Calculated properties

Q: What does r²SCAN give for spinel dilithium tetrachlorozincate?
A: The rms displacement along one axis at 298 K (Li) is 0.175 Å, the rms displacement along one axis at 298 K (Zn) is 0.120 Å and the rms displacement along one axis at 298 K (Cl) is 0.124 Å.

Q: What does r²SCAN give for HoBi2O4Br (P4/mmm)?
A: The rms displacement along one axis at 298 K (Ho) is 0.076 Å, the rms displacement along one axis at 298 K (Bi) is 0.074 Å, the rms displacement along one axis at 298 K (O) is 0.084 Å and the rms displacement along one axis at 298 K (Br) is 0.120 Å.